Simulation summary

Crystal	Space group	Theory	Remark	net magnetic moment per f.u. [Bohr magnetons]
SrBaSb	P4/nmm, #129	r²SCAN+rVV10	-	0.00
Ti5Mn4SnH4	Cmmm	r2SCAN meta-GGA	-	8.07
TiCuSn	P63mc	r2SCAN meta-GGA	the magnetic order is undecided	0.00
CoCu₂Ba₂O₂SeS	Cmmm, #65	DFT (PBEsol)	another spin order may be lower	2.02
AlMg₂NaTe₄	P4̄2m, #111	r²SCAN+rVV10	-	0.00
WRuCoTe₆	Pnma, #62	r²SCAN+rVV10	-	0.00
SrLaAlGeO6	F-43m	r2SCAN meta-GGA	-	0.00
In₂MgSrO₅	Pbam, #55	r2SCAN meta-GGA	-	0.00
Ag3VO4	C2/c	r²SCAN+U	-	0.00
Al₃Ir₂PtCo₂	Pmm2, #25	DFT-LDA	another spin order may be lower	0.99
FeMnMg₆O₈	P4/mmm, #123	r²SCAN+U	-	0.00
Ag3MnI2Cl6	C2/m	r²SCAN+U+rVV10	-	2.72
Li3Pt5	P-6m2	r²SCAN+rVV10	-	0.00
Sm2Zn5As6	P3m1	r2SCAN meta-GGA	4f moments left out	0.00
CoAu2Te5	P2/m	r²SCAN+rVV10	the magnetic order is undecided	0.1
CoFePt₂	Imm2, #44	HSE03	-	6.32
GaNi₂Ta₃	P3̄m1, #164	r2SCAN meta-GGA	-	0.00
AlZnNa₇Si₃O₁₂	P1, #1	r2SCAN meta-GGA	-	0.00
YbNaS₂	R3̄m, #166	DFT (PBE)	in its own antiferromagnetic order	0.00
Y₄CaSi₃O₁₃	P6₃, #173	r2SCAN meta-GGA	-	0.00
BiVSe4	P3m1	revPBE	another spin order may be lower	1.08
Cs5CrCl8	Cmmm	r²SCAN+U+rVV10	-	3.00
LiTi6Nb3O20	Cmm2	r2SCAN meta-GGA	-	0.00
RuPtK₂O₆	Imma, #74	r2SCAN meta-GGA	-	0.00